Compound  Space group  Theory  Wavelength (dip in reflectance) [nm]  Reflectance (dip in reflectance) [%]
rhombohedral Sr2Rh5Zn12  R-3m, No. 166  r²SCAN  580  53